First-principles data

With r2SCAN, we obtain for CaRb2Br2I2 in I4/mmm (cell parameters taken from Rb2CaCl2I2) a computed E_g of 4.7 eV.
With r2SCAN, we obtain for the (11-20) Mo6SbS8 surface in R-3 (terminated by a half-occupied layer of S, with a half-occupied layer of S and Mo beneath) a work function of 5.3 eV.
With a model fitted to full electron-phonon transport (PBEsol, on bands fitted to HSE06's), we obtain for AlMg2CuSe4 in I-42m an optimized power factor S²σ for electron doping (directional mean, model calibrated on full matrix elements) of 5.3 μW/(cm K²).
With r2SCAN, we obtain for Zn8Au2Ag in Immm an Ag-site V_zz of 3.31 ×10²¹ V/m² and a silver electric field gradient (EFG) asymmetry parameter of 0.39.
With r2SCAN, we obtain for BiZrS2 in R-3m a closest Zr–S contact distance of 2.58 Å and a closest Bi–S contact distance of 2.86 Å.
With r²SCAN+rVV10, we obtain for C14H13ClHgN4O3 in Cc a number of electrons in occupied 5d states per Hg atom of 9.8, a mercury 5d band centre (filled states only, valence band top at zero) of -6.76 eV, a number of electrons in occupied 2p states per C atom of 2.8, a carbon 2p band centre (filled states only, valence band top at zero) of -5.33 eV, a number of electrons in occupied 2p states per O atom of 4.4 and an oxygen 2p band centre (filled states only, valence band top at zero) of -4.48 eV.
Calculations on Al2Ti in P6/mmm with HSE06 yield a computed E_g of 0.0 eV.
With r2SCAN, we obtain for Be2NaKF6 in C2/c a B/G ratio of 1.83, a longitudinal wave speed c_L of 5.42 km s⁻¹, a transverse acoustic velocity of 3.05 km s⁻¹, an average elastic wave velocity v_m of 3.39 km s⁻¹, a Debye temp. of 438 K and a κ_L,min of 1.2 W/(m K).
With r²SCAN+U, we obtain for V2GaO6 in Cm a Ga-site V_zz of 9.79 ×10²¹ V/m², a gallium electric field gradient (EFG) asymmetry parameter of 0.32, a magnitude of C_Q(Ga) of 40.5 MHz and a highest Ga NQR frequency of 20.6 MHz.
Calculations on orthorhombic Mo2C(010) on monoclinic Ta2O5(110) with r²SCAN+rVV10 yield a minimum interfacial distance of 2.07 Å and an interfacial dipole energy of 0.64 eV.
Calculations on free holes in lead polonide (PbPo) in Fm-3m with HSE06+SOC yield a maximum power factor divided by relaxation time at 300 K of 48 ×10¹⁰ W/(m K² s), a maximum power factor divided by relaxation time at 600 K of 110 ×10¹⁰ W/(m K² s) and a maximum power factor divided by relaxation time at 900 K of 160 ×10¹⁰ W/(m K² s).
With r²SCAN+rVV10, we obtain for C16H28Cl2N4PdS2 in P-1 a C45 of -1.6 GPa, a C46 of -1.6 GPa and a C56 of 1.3 GPa.
Calculations on the (103) Ru2SiB2 surface in I4/mmm with the study of adsorption in HSE06 (starting from r²SCAN's structures) yield an E_ads(H) from HSE06 of -0.769 eV.
Calculations on RuWPtAl in F-43m with SOGGA (remark: without LO-TO splitting) yield a highest optical phonon frequency at Γ of 306 cm^-1.
Calculations on SnAuLi2 in F-43m with r2SCAN yield a number of electrons in occupied 5d states per Au atom of 9.7, an E_F-referenced center of mass of the occupied Au 5d partial DOS of -4.94 eV, a number of electrons in occupied 5s states per Sn atom of 1.5, an E_F-referenced center of mass of the occupied Sn 5s partial DOS of -7.66 eV, a number of electrons in occupied 5p states per Sn atom of 3.6 and an E_F-referenced center of mass of the occupied Sn 5p partial DOS of -2.74 eV.
With PBEsol, we obtain for AlCuPdRh in F-43m (at 12 gigapascals) a lowest ω_opt(Γ) (< 0 if imaginary) of 200.5 cm^-1.